Within DFT-LDA, cubic HfRh$_{2}$Cu [Fm$\bar{3}$m] is found to have a unit cell volume of 226.8 Å³ and a number of formula units Z of 4.
orthorhombic Ba$_{2}$La$_{4}$CuPtO$_{10}$ [Cmmm] was studied in r2SCAN meta-GGA, where its volume of the unit cell (36 atoms) equals 558.4 Å³.
ZnTe [F-43m] was studied in PBE+D3(BJ), where its unit cell volume (8 atoms) equals 225.4 Å³ and its volume per atom equals 28.18 Å³.
Within PET-OMat-S (machine-learned potential), hexagonal Au$_{2}$AgSn [P$\bar{6}$m2] is found to have a unit cell volume of 89.89 Å³ and a number of atoms in the cell of 4.
Within MACE-MPA-0 (machine-learned potential), hexagonal CsScTe$_{2}$ [P6$_{3}$/mmc] is found to have a unit cell volume (Z = 2) of 292.5 Å³.
Within r2SCAN meta-GGA, tetragonal Nd$_{2}$Ru$_{4}$Si$_{3}$P [P4mm] is found to have a cell volume V of 170.0 Å³, a number of atoms in the cell of 10 and a volume per atom of 17.00 Å³.
tetragonal In$_{2}$AlSb$_{3}$ [I$\bar{4}$m2] was studied in DFT (PBEsol), where its unit cell volume (Z = 2) equals 390.9 Å³.
tetragonal Ba$_{2}$SrIn [I$\bar{4}$] was studied in r2SCAN meta-GGA, where its unit cell volume (32 atoms) equals 1559 Å³.